Computed values

According to MACE-MPA-0+D3(BJ) (machine-learned potential), Ba3Ti2O7 in Fmm2 has a unit cell volume (Z = 4) of 695.5 Å³. According to HSE06, LaMnNbO6 in P312 has a unit cell volume (9 atoms) of 117.3 Å³ and a volume per atom of 13.03 Å³. According to HSE06, AgAlS2 in R-3m has a unit cell volume (hexagonal axes) of 236.6 Å³ and a number of formula units Z of 3. According to SCAN, hexagonal PtPb has a unit cell volume (Z = 2) of 87.52 Å³. According to MEAM (force field), fcc Ca in Fm-3m has a unit cell volume (4 atoms) of 173.8 Å³ and a volume per atom of 43.45 Å³. According to MACE-MPA-0 (machine-learned potential), Hf2Si2SO7 in Cm has a unit cell volume of 302.1 Å³, a number of formula units Z of 2 and a volume per atom of 12.59 Å³. At the r2SCAN level, Ti2MoGa in Cmcm shows a unit cell volume of 249.4 Å³ and a number of formula units Z of 4. According to r2SCAN, Tl2HgSnS4 in C2 has a unit cell volume (Z = 2) of 439.7 Å³ and a volume per atom of 27.48 Å³. At the LDA level, Ba2SrGa2 in P-3m1 shows a unit cell volume of 172.9 Å³, a number of formula units Z of 1 and a volume per atom of 34.58 Å³. At the MACE-MPA-0+D3(BJ) (machine-learned potential) level, HgZnS2 in P63mc shows a unit cell volume of 180.4 Å³ and a number of formula units Z of 2. According to r2SCAN, zinc-blende AlN has a unit cell volume (8 atoms) of 83.29 Å³. At the PBE level, BaCaZrSnO6 in F-43m shows a unit cell volume of 569.7 Å³, a number of formula units Z of 4 and a volume per atom of 14.24 Å³. According to r2SCAN, LaPt2Sb in Pnma has a unit cell volume (16 atoms) of 358.1 Å³. According to PET-MAD-S 1.6 (machine-learned potential), In5P3AsSb in R3m has a unit cell volume (hexagonal axes) of 837.6 Å³ and a number of atoms in the cell of 30. At the r2SCAN level, Ti8Ta3C11 in I4/mmm shows a unit cell volume of 459.8 Å³ and a number of atoms in the cell of 44. At the PBEsol level, ScAgF4 in P4/mmm shows a unit cell volume of 75.09 Å³, a number of atoms in the cell of 6 and a volume per atom of 12.52 Å³.